| Compound | Space group | Case | Theory | Result |
|---|---|---|---|---|
| LiPH3Cl | Pc | - | r2SCAN+rVV10 | computed minimum vertical gap of the isolated monolayer minus its band gap 0.16 eV; isolated-layer ionization energy IE (work function if metallic) 6.34 eV; vacuum level difference across the freestanding monolayer 0.00 eV; computed band gap increase from bulk to freestanding monolayer 0.47 eV; net magnetic moment per unit area of a freestanding monolayer 0 μB per nm² |
| ZnGaO5As | C2/c | - | r2SCAN | D_calc 5.06 g/cm^3; energy relative to the most stable decomposition products 33 meV/atom; atomisation energy per atom 4.32 eV per atom |
| Heusler SnZrRu2 | - | - | r2SCAN | D_calc 10.28 g/cm^3; atomisation energy per atom 6.04 eV per atom; total DOS at the Fermi energy 0.021 per eV per atom |
| Ba2ZnMoO6 | Fm-3m | temperature: 300 | Boltzmann equation in PET-MAD, on a structure that the potential relaxed and DFT didn't | mean LTC at 300 K (phonon Boltzmann equation, machine-learned force field) 4.40 W m-1 K-1; highest principal lattice thermal conductivity at 300 K from the Peierls–Boltzmann equation with a machine-learned force field 4.40 W m-1 K-1; MLIP-BTE phonon thermal conductivity at 300 K, minimised over all directions 4.40 W m-1 K-1; κ_L,max/κ_L,min at 300 K (MLIP, BTE) 1.00; average lattice thermal conductivity without isotope scattering at 300 K from the Boltzmann transport equation with a machine-learned interatomic potential 4.52 W m-1 K-1; mode-averaged relative phonon linewidth ⟨Γ/ω⟩ (MLFF + BTE, 300 K) 2.6 % |
| BaC6 | R-3m | - | r2SCAN | enthalpy of formation -0.1 eV per atom |
| RhNaTl2F6 | Fm-3m | - | vdW-DF-cx | electron effective mass 0.97 mₑ |
| PtHg2I6 | P-1 | - | HSE06 | computed min. direct gap 1.34 eV |
| MnCa2As2 | P4_2/mcm | - | r2SCAN | magnetic moment 0.0 μB per atom |